| crystal | symmetry | theory | remark | result |
|---|---|---|---|---|
| yttrium zinc carbide (YZn₃C₂) | P6/mmm | r2SCAN+rVV10 | - | conventional cell volume 76.48 Å³; number of atoms in the cell 6 |
| caesium silver antimony chloride double perovskite | Fm3̄m | MS-B86bl | - | conventional cell volume 1315 Å³; number of atoms in the cell 40 |
| SrGaSiH | P3m1 | PBE | - | conventional cell volume (4 atoms) 76.46 Å³ |
| Li2CaH4 | Cmcm | r2SCAN | - | conventional cell volume 288.1 Å³; number of formula units Z 4; volume per atom 10.29 Å³ |
| Sn2SeTe | C2/m | PET-OMat-S (machine-learned potential) | - | conventional cell volume 241.5 Å³; number of formula units Z 2 |
| FeSi-type RuSi | P213 | r2SCAN | - | conventional cell volume 104.4 Å³; number of atoms in the cell 8 |
| TmMg₅Tl₃ intermetallic | Amm2 | r2SCAN | - | conventional cell volume 425.3 Å³; number of atoms in the cell 18 |
| lithium calcium beryllium fluoride (Li₂CaBeF₆) | Cmc2₁ | r2SCAN | - | conventional cell volume 422.0 Å³; number of formula units Z 4; volume per atom 10.55 Å³ |
| MgZr₄Ag intermetallic | P4/mmm | BEEF-vdW | - | conventional cell volume (Z = 1) 134.7 Å³; volume per atom 22.45 Å³ |
| Mo₄S₇Se | Cm | GFN1-xTB (tight binding) | doubtful: it relaxed to a cell whose proportions differ from the given one's by over 8% | conventional cell volume 437.1 Å³; number of formula units Z 2 |
| PdAsSe | P213 | PET-OMAD-S (machine-learned potential) | - | conventional cell volume 225.1 Å³; number of formula units Z 4 |
| platinum tin silicide (Pt₂SnSi) | P2₁/c | r2SCAN | - | conventional cell volume 279.7 Å³; number of formula units Z 4; volume per atom 17.48 Å³ |
| TiCo₂ intermetallic | P6₃/mmc | PBE | - | conventional cell volume 146.8 Å³; number of formula units Z 4 |
| AgIrS2 | P-3m1 | TM | - | conventional cell volume (4 atoms) 68.60 Å³ |
| OsSbS | P2₁/c | HSE06 | - | conventional cell volume 219.7 Å³; number of formula units Z 4; volume per atom 18.31 Å³ |
| GaY₂BP₄ | Pm | r2SCAN | - | conventional cell volume (8 atoms) 155.6 Å³ |
| InAlGa2O6 | R3 | r2SCAN | - | conventional cell volume (hexagonal axes) 302.4 Å³; number of atoms in the cell 30 |
| HgMo7Si14N28 | P-6 | r2SCAN | - | conventional cell volume (50 atoms) 695.5 Å³ |
| TlPI₄ | Cmmm | PBEsol | - | conventional cell volume (Z = 2) 462.5 Å³ |
| magnesium orthogermanate (Mg₂GeO₄) | Imma | HSE06 | - | conventional cell volume 574.0 Å³; number of atoms in the cell 56; volume per atom 10.25 Å³ |
| AuGaSeTe | R3m | optB88-vdW | - | conventional cell volume (hexagonal axes) 314.5 Å³; number of atoms in the cell 12 |
| cesium rubidium sulfide (CsRbS) | P6₃/mmc | PET-OMAD-S (machine-learned potential) | - | conventional cell volume (6 atoms) 202.2 Å³ |
| ZrTiW₁₂ intermetallic | Cmmm | EAM (force field) | - | conventional cell volume 455.6 Å³; number of formula units Z 2; volume per atom 16.27 Å³ |
| WAl intermetallic | P4/nmm | r2SCAN | - | conventional cell volume 61.36 Å³; number of atoms in the cell 4 |